1. B$_{8}$P$_{8}$RuSi$_{15}$ (C2): r2SCAN meta-GGA unit cell volume (64 atoms) 972.2 Å³, volume per atom 15.19 Å³
2. CoFe (Pm$\bar{3}$m): DFT-LDA unit cell volume 21.13 Å³, number of atoms in the cell 2
3. MoW$_{4}$ (C2/m): SOGGA conventional cell volume (10 atoms) 155.6 Å³
4. SrAg2SiTe4 (I222): HSE06 hybrid DFT cell volume V (Z = 2) 498.4 Å³
5. BaGeMg$_{4}$Si$_{2}$ (P4/mmm): HSE06 hybrid DFT unit cell volume 183.4 Å³, number of atoms in the cell 8
6. C$_{2}$NbTa (C2/m): GGA-PBE unit cell volume 269.5 Å³, number of atoms in the cell 24
7. CeHo$_{2}$N$_{4}$Sm (P2/m): r2SCAN meta-GGA conventional cell volume 121.8 Å³, number of formula units Z 1
8. WReSSe3 (Pmn21): r2SCAN+rVV10 volume of the conventional unit cell 238.3 Å³, number of atoms in the cell 12, volume per atom 19.86 Å³
9. GeO$_{12}$Se$_{4}$Si (P$\bar{1}$): r2SCAN meta-GGA volume of the conventional unit cell 245.7 Å³, number of formula units Z 1
10. HfTi2PdNi3As4 (Pm): r2SCAN meta-GGA unit cell volume (11 atoms) 171.0 Å³
11. Al$_{2}$Ca$_{2}$Li$_{5}$ (P4/mmm): GGA-PBEsol unit cell volume (Z = 1) 204.9 Å³, volume per atom 22.77 Å³
12. AgPd$_{4}$Zn$_{3}$ (Pmmm): r2SCAN meta-GGA cell volume V 116.1 Å³, number of atoms in the cell 8, volume per atom 14.51 Å³
13. Te$_{8}$VZr$_{3}$ (C2/m): r2SCAN+rVV10 unit cell volume (24 atoms) 738.2 Å³
14. Cs2AlF5 (P4/mmm): HSE06 hybrid DFT volume of the conventional unit cell 170.3 Å³, number of atoms in the cell 8
15. Cu$_{3}$Se$_{2}$ (R32): optB86b-vdW cell volume (hexagonal axes) 252.2 Å³, number of atoms in the cell 15, volume per atom 16.81 Å³
16. GeSiZr$_{4}$ (I422): MS-B86bl conventional cell volume 236.2 Å³, number of formula units Z 2